With PBE+U, we obtain for Cu<sub>2</sub>GaAlO<sub>4</sub> (copper gallium aluminum oxide) (P-3m1, #164) a cell volume of 87.91 Å³ and a number of atoms in the cell of 8.

Calculations on Li<sub>2</sub>PbTa<sub>2</sub>O<sub>7</sub> (lithium lead tantalum oxide) (I4/mmm, #139) with MACE-MPA-0 (machine-learned potential) yield a cell volume (Z = 2) of 298.9 Å³.